{"formula": "ScInS3", "sg": "R3c", "xc": "BLYP", "volume of the conventional unit cell (hexagonal axes, Z = 6) [Å³]": 702.5}
{"formula": "monoclinic Mg1 O3 Sn2", "sg": "P2_1/m", "xc": "GGA-PBEsol", "volume of the conventional unit cell (12 atoms) [Å³]": 211.9}
{"formula": "Sr2RuAgZn6", "sg": "C2/m", "xc": "HSE12s", "volume of the conventional unit cell [Å³]": 459.3, "number of formula units Z": 2, "volume per atom [Å³]": 22.97}
{"formula": "tetragonal Li2 Mg1 S4 Sn1", "sg": "I-4", "xc": "MACE-MPA-0 (machine-learned potential)", "volume of the conventional unit cell [Å³]": 363.4, "number of formula units Z": 2, "volume per atom [Å³]": 22.72}